First-principles data

AmCsTe2 [R-3m] | r²SCAN+rVV10 | net magnetic moment 6.0 μB per formula unit
Cu2HgI4 [P-4m2] | r2SCAN | net magnetic moment 0.00 μB per formula unit